Calculated properties

| crystal | space group | theory | result |
|---|---|---|---|
| SnPN3 | Amm2 | LDA | unit cell volume 137.2 Å³; number of formula units Z 2; volume per atom 13.72 Å³ |
| BiAu<sub>3</sub>S<sub>3</sub> | R3c | r2SCAN+D4 | unit cell volume (hexagonal axes, 42 atoms) 954.7 Å³ |
| CaSc<sub>2</sub>Ni | Pmc2<sub>1</sub> | r2SCAN | unit cell volume 799.7 Å³; number of atoms in the cell 32 |
| Cd<sub>3</sub>HgS<sub>4</sub> | Cmmm | PET-OMat-S (machine-learned potential) | unit cell volume 345.0 Å³; number of formula units Z 2 |
| WMoSe<sub>6</sub> | Amm2 | vdW-DF-cx | unit cell volume 382.9 Å³; number of formula units Z 2 |
| orthorhombic perovskite magnesium metatitanate | Pnma | Hartree-Fock | unit cell volume (20 atoms) 195.6 Å³ |
| ordered Ti<sub>5</sub>Ta<sub>0.5</sub>Nb<sub>0.5</sub> | C2/m | r2SCAN+rVV10 | unit cell volume (24 atoms) 415.3 Å³ |
| Ti2V | P-3m1 | r2SCAN+D4 | unit cell volume (3 atoms) 49.41 Å³ |
| Sn<sub>5</sub>Ge<sub>7</sub> | C2 | LDA | unit cell volume 561.5 Å³; number of atoms in the cell 24; volume per atom 23.40 Å³ |
| Zr<sub>2</sub>Mn<sub>5</sub>Sn<sub>3</sub> | P4/nmm | r2SCAN | unit cell volume (20 atoms) 375.8 Å³; volume per atom 18.79 Å³ |
| Au2SmSi2 | I4/mmm | r2SCAN | unit cell volume 187.0 Å³; number of atoms in the cell 10; volume per atom 18.70 Å³ |
| delta′-NbN | P63/mmc | PBEsol | unit cell volume (4 atoms) 41.75 Å³ |
| BiInHf<sub>2</sub>O<sub>8</sub> | P2 | r2SCAN | unit cell volume (Z = 1) 151.2 Å³ |
| ordered PbGe<sub>0.75</sub>Sn<sub>0.25</sub> | P3m1 | BLYP | unit cell volume 303.3 Å³; number of atoms in the cell 8; volume per atom 37.92 Å³ |
| ordered CuIn<sub>0.5</sub>Al<sub>0.5</sub>Se<sub>0.5</sub>S<sub>1.5</sub> | P1 | r2SCAN+rVV10 | unit cell volume 162.2 Å³; number of atoms in the cell 8 |
| Mg<sub>2</sub>GeSiP<sub>4</sub> | I-4 | SCAN+rVV10 | unit cell volume 339.0 Å³; number of formula units Z 2 |
| CrMoSi<sub>4</sub>C<sub>6</sub> | P3m1 | r2SCAN | unit cell volume 131.3 Å³; number of formula units Z 1 |
| InScO<sub>3</sub> | R3m | PBEsol | unit cell volume (hexagonal axes) 191.9 Å³; number of formula units Z 3 |
| HfTiN<sub>2</sub> | P-6m2 | PBE | unit cell volume 42.78 Å³; number of formula units Z 1 |
| NaTlNiO<sub>2</sub> | P2<sub>1</sub>/c | PBE+U | unit cell volume (Z = 4) 300.0 Å³ |
| Ni<sub>3</sub>Mg | I4/mmm | r2SCAN | unit cell volume (Z = 2) 94.44 Å³; volume per atom 11.80 Å³ |
| Rb2SiH5F | I4mm | r2SCAN | unit cell volume (Z = 2) 273.7 Å³ |
| SrMgHfZrO6 | Pmm2 | PBEsol | unit cell volume 140.0 Å³; number of formula units Z 1 |
| manganese(III) sulfide | R-3c | PBEsol | unit cell volume (hexagonal axes) 434.2 Å³; number of formula units Z 6; volume per atom 14.47 Å³ |